Computed values

Formula  Space group  Functional  Result
AuGa₃La₂Pd₄  P4̄m2, #115  r2SCAN  5d orbital population per La atom (occupied states) 2.0; barycentre of the filled part of the La 5d band referenced to the Fermi energy -2.61 eV; 4f orbital population per La atom (occupied states) 0.2; barycentre of the filled part of the La 4f band referenced to the Fermi energy -1.97 eV; 4d orbital population per Pd atom (occupied states) 9.3; barycentre of the filled part of the Pd 4d band referenced to the Fermi energy -3.34 eV
YbAmO4  R-3m  r2SCAN  5d orbital population per Yb atom (occupied states) 1.1; barycentre of the filled part of the Yb 5d band referenced to the Fermi energy -3.62 eV; 4f orbital population per Yb atom (occupied states) 13.1; barycentre of the filled part of the Yb 4f band referenced to the Fermi energy -1.82 eV; 6d orbital population per Am atom (occupied states) 1.3; barycentre of the filled part of the Am 6d band referenced to the Fermi energy -4.26 eV
C₉H₅CrNO₄  P2₁/c, #14  r2SCAN+rVV10  2p orbital population per C atom (occupied states) 2.5; band center ε_2p − E_VBM of occupied C states -5.77 eV; 2p orbital population per O atom (occupied states) 4.5; band center ε_2p − E_VBM of occupied O states -5.99 eV
Ba₂Ga₄MgPt₃  P4̄m2, #115  r2SCAN  5p orbital population per Ba atom (occupied states) 5.9; barycentre of the filled part of the Ba 5p band referenced to the Fermi energy -13.28 eV; 5d orbital population per Pt atom (occupied states) 9.1; barycentre of the filled part of the Pt 5d band referenced to the Fermi energy -3.23 eV; 4s orbital population per Ga atom (occupied states) 1.4; barycentre of the filled part of the Ga 4s band referenced to the Fermi energy -6.26 eV
GeVZr  P4/nmm, #129  r2SCAN  4d orbital population per Zr atom (occupied states) 3.1; barycentre of the filled part of the Zr 4d band referenced to the Fermi energy -1.90 eV; 3d orbital population per V atom (occupied states) 3.9; barycentre of the filled part of the V 3d band referenced to the Fermi energy -1.58 eV; 4s orbital population per Ge atom (occupied states) 1.3; barycentre of the filled part of the Ge 4s band referenced to the Fermi energy -9.16 eV
Ag₂Al₂Bi₂Cl₈S₃  P6̄2c, #190  r2SCAN+rVV10  4d orbital population per Ag atom (occupied states) 9.8; band center ε_4d − E_VBM of occupied Ag states -3.09 eV; 6s orbital population per Bi atom (occupied states) 1.9; band center ε_6s − E_VBM of occupied Bi states -10.57 eV; 6p orbital population per Bi atom (occupied states) 2.1; 3p orbital population per Al atom (occupied states) 1.5
Zr4InGeC2  P-6m2  r2SCAN  4s orbital population per Ge atom (occupied states) 1.5; barycentre of the filled part of the Ge 4s band referenced to the Fermi energy -8.57 eV; 4p orbital population per Ge atom (occupied states) 2.8; barycentre of the filled part of the Ge 4p band referenced to the Fermi energy -2.64 eV; 2p orbital population per C atom (occupied states) 3.3; barycentre of the filled part of the C 2p band referenced to the Fermi energy -3.31 eV
AlCrCl6  C2  r2SCAN+U+rVV10  3p orbital population per Al atom (occupied states) 1.6; 3d orbital population per Cr atom (occupied states) 4.5; band center ε_3d − E_VBM of occupied Cr states -2.09 eV; 3p orbital population per Cl atom (occupied states) 5.4; band center ε_3p − E_VBM of occupied Cl states -2.13 eV
CuPd₆Sc  P4/mmm, #123  r2SCAN  3d orbital population per Sc atom (occupied states) 1.7; barycentre of the filled part of the Sc 3d band referenced to the Fermi energy -2.71 eV; 4d orbital population per Pd atom (occupied states) 9.3; barycentre of the filled part of the Pd 4d band referenced to the Fermi energy -2.69 eV; 3d orbital population per Cu atom (occupied states) 9.8; barycentre of the filled part of the Cu 3d band referenced to the Fermi energy -2.04 eV
BaPd(NO2)4·H2O  P21/c  r2SCAN  5p orbital population per Ba atom (occupied states) 6.0; band center ε_5p − E_VBM of occupied Ba states -11.23 eV; 4d orbital population per Pd atom (occupied states) 8.7; band center ε_4d − E_VBM of occupied Pd states -2.06 eV; 2p orbital population per N atom (occupied states) 2.5; band center ε_2p − E_VBM of occupied N states -7.67 eV
InAlO2  R-3m  r2SCAN  2p orbital population per O atom (occupied states) 5.1; barycentre of the filled part of the O 2p band referenced to the Fermi energy -5.05 eV
CsO₄Pu  P2₁/c, #14  r2SCAN+U  5p orbital population per Cs atom (occupied states) 5.9; band center ε_5p − E_VBM of occupied Cs states -6.24 eV; 6d orbital population per Pu atom (occupied states) 1.6; band center ε_6d − E_VBM of occupied Pu states -3.16 eV; 5f orbital population per Pu atom (occupied states) 4.8; band center ε_5f − E_VBM of occupied Pu states -1.66 eV